DFT results

formula; space group; theory; cell volume [Å³]; number of formula units Z; volume per atom [Å³]
In₅SbS₉; P31m; SCAN+rVV10; 345.7; 1; 23.05